Computed values

r2SCAN+rVV10 predicts that C20Sb3O2F5 (P1) has a G of 61 GPa and an E-modulus of 148 GPa.
r²SCAN gives YbCuP (I41md) a G of 60 GPa and an E-modulus of 149 GPa.
r²SCAN predicts that ScAu4 (I4/m, #87) has a G of 44 GPa and an E-modulus of 119 GPa.
GGA-PBE predicts that LiTmS2 (R-3m) has a G of 30 GPa and an E-modulus of 76 GPa.
In the lab, CuAu (fcc, Fm-3m) shows a Young's modulus of 102.97 GPa (polycrystal). r²SCAN predicts that L10 CuAu (P4/mmm, #123) has a G of 28 GPa and an E-modulus of 80 GPa.
r²SCAN gives NbNiB2 (Pnma, #62) a G of 181 GPa and an E-modulus of 446 GPa.
r²SCAN predicts that Rb2O2 (P63/mmc, #194) (no spin) has a G of 14 GPa and an E-modulus of 36 GPa.
r2SCAN+rVV10 predicts that HgCdSe2 (P212121, #19) has a G of 11 GPa and an E-modulus of 28 GPa.
GGA-PBE gives Hf6CoGa2 (P-62m, #189) a G of 60 GPa and an E-modulus of 154 GPa.
GGA-PBE gives CeB4 (P4/mbm) a G of 168.6 GPa and an E-modulus of 386 GPa.
GGA-PBE predicts that Ti7Pt2B10 (Cmmm) has a G of 182.7 GPa and an E-modulus of 435 GPa.
r²SCAN gives AgBi2 (I4/mcm, #140) a G of 10 GPa and an E-modulus of 30 GPa.
r²SCAN gives BaSrMo2O6 (P4/mmm, #123) a G of 87 GPa and an E-modulus of 225 GPa.
r²SCAN gives MoGaB (I41/amd, #141) a G of 129.7 GPa and an E-modulus of 327 GPa.
r²SCAN gives ZrTiS2 (P-6m2, #187) a G of 97 GPa and an E-modulus of 237 GPa.
In experiments on FeSi2 (Cmce), the Young's modulus is 205 GPa. r²SCAN predicts that FeSi2 (Cmcm, #63) has a G of 126 GPa and an E-modulus of 311 GPa.